We ran DFT-HSE06 on monoclinic CaBaSiS₄ (P2₁/m) and found that its optical permittivity ε_opt is 4.44, its refractive index n is 2.11, its birefringence δ is 0.020, its sub-gap reflectivity R is 0.127 and its αe is 21.8 Å³ per formula unit. We ran DFT-HSE06 on MgAuF6 (R-3) and found that its optical permittivity ε_opt is 2.80, its refractive index n is 1.67, its birefringence δ is 0.025, its sub-gap reflectivity R is 0.064 and its αe is 9.10 Å³ per formula unit. We ran DFT-HSE06 on orthorhombic Fe₂CuS₃ and found that its optical permittivity ε_opt is 10.5, its refractive index n is 3.25, its birefringence δ is 0.390, its sub-gap reflectivity R is 0.280 and its αe is 20.0 Å³ per formula unit. We ran DFT-r2SCAN on NbVO5 (Pnma) (remark: has imaginary modes) and found that its optical permittivity ε_opt is 4.83, its refractive index n is 2.20, its birefringence δ is 0.043, its sub-gap reflectivity R is 0.140, its αe is 15.5 Å³ per formula unit and its frequency of the highest polar LO mode is 1048 cm⁻¹. We ran DFT-r2SCAN on monoclinic Y₄N₂Te₂S (C2/m) and found that its optical permittivity ε_opt is 7.03, its lattice contribution to the static dielectric constant is 8.85, its refractive index n is 2.65, its birefringence δ is 0.189, its sub-gap reflectivity R is 0.205 and its αe is 34.8 Å³ per formula unit. When tetragonal Hf₂Y₂O₅S₂ (I4/mmm) is calculated with DFT-HSE06, the optical permittivity ε_opt is 4.56, the refractive index n is 2.14, the birefringence δ is 0.059, the sub-gap reflectivity R is 0.131 and the αe is 23.5 Å³ per formula unit. We ran DFT-r2SCAN on monoclinic LiBrO₄·H₂O (C2/c) and found that its optical permittivity ε_opt is 2.51, its lattice contribution to the static dielectric constant is 3.34, its refractive index n is 1.58, its birefringence δ is 0.027, its sub-gap reflectivity R is 0.051 and its αe is 7.83 Å³ per formula unit. When rhombohedral RuAlF₆ (R3̄) is calculated with DFT-HSE06, the optical permittivity ε_opt is 2.42, the refractive index n is 1.56, the birefringence δ is 0.008, the sub-gap reflectivity R is 0.047 and the αe is 7.01 Å³ per formula unit. We ran DFT-HSE06 on rhombohedral Ga₂Zn₃Se₆ (R3) and found that its optical permittivity ε_opt is 6.17, its refractive index n is 2.48, its birefringence δ is 0.036, its sub-gap reflectivity R is 0.181 and its αe is 39.8 Å³ per formula unit. We ran DFT-HSE06 on BaCe(CO3)2F (R-3m) and found that its optical permittivity ε_opt is 3.06, its refractive index n is 1.75, its birefringence δ is 0.208, its sub-gap reflectivity R is 0.074 and its αe is 13.8 Å³ per formula unit. Experiment gives BaCe(CO3)2F (R-3m) a refractive index of 1.766 (huanghoite, at 589 nm, in the basal plane, natural mineral, mixed rare earths). We ran DFT-HSE06 on BaSnN2 (I-42d) and found that its optical permittivity ε_opt is 5.87, its refractive index n is 2.42, its birefringence δ is 0.139, its sub-gap reflectivity R is 0.173 and its αe is 11.0 Å³ per formula unit. When M'-type thulium orthotantalate is calculated with DFT-HSE06, the optical permittivity ε_opt is 4.12, the refractive index n is 2.03, the birefringence δ is 0.077, the sub-gap reflectivity R is 0.115 and the αe is 8.64 Å³ per formula unit. When monoclinic SrMn₃P₄O₁₄ (P2₁/c) is calculated with r2SCAN+U and HSE06, the optical permittivity ε_opt is 2.78, the lattice contribution to the static dielectric constant is 5.08, the refractive index n is 1.67, the birefringence δ is 0.022, the sub-gap reflectivity R is 0.062 and the αe is 24.0 Å³ per formula unit. When hydroxylborite (Mg₃BO₆H₃) is calculated with DFT-r2SCAN, the optical permittivity ε_opt is 2.62, the lattice contribution to the static dielectric constant is 5.39, the refractive index n is 1.62, the birefringence δ is 0.029, the sub-gap reflectivity R is 0.056 and the αe is 9.26 Å³ per formula unit. When tetragonal potassium hexachloroniobate(IV) (K₂NbCl₆) (P4/mnc) is calculated with PBEsol+U (remark: has imaginary modes), the optical permittivity ε_opt is 3.16, the lattice contribution to the static dielectric constant is 6.25, the refractive index n is 1.78, the birefringence δ is 0.027, the sub-gap reflectivity R is 0.078 and the αe is 24.4 Å³ per formula unit. When Ga2IrO6 (Pnnm) is calculated with DFT-HSE06, the optical permittivity ε_opt is 13.6, the refractive index n is 3.69, the birefringence δ is 2.470, the sub-gap reflectivity R is 0.329 and the αe is 18.6 Å³ per formula unit.